First-principles data

| Compound | Symmetry | Method | Result |
|---|---|---|---|
| Ti2PtAl | F-43m | r²SCAN | occupation n_3d per Ti atom 3.0; DOS-weighted average of E − E<sub>F</sub> over occupied Ti 3d states -1.92 eV; occupation n_5d per Pt atom 8.9; DOS-weighted average of E − E<sub>F</sub> over occupied Pt 5d states -4.46 eV; occupation n_3p per Al atom 2.6; DOS-weighted average of E − E<sub>F</sub> over occupied Al 3p states -3.40 eV |
| FrWCl<sub>7</sub> | P6<sub>3</sub>/mmc, hexagonal | r²SCAN | total magnetic moment per atom 0.00 μ_B/atom |
| Sr3BiO6 | R-3 | r²SCAN | largest atomic magnetic moment 0.17 Bohr magnetons; J<sub>s</sub> 0.07 T; modulus of the electron spin polarization P(E<sub>F</sub>) 100 %; ferromagnetic stabilization energy relative to the lowest competing magnetic order 12 meV per magnetic atom |
| KCr2Cl6 | P-31m | r²SCAN+U+rVV10 | J<sub>s</sub> 0.35 T |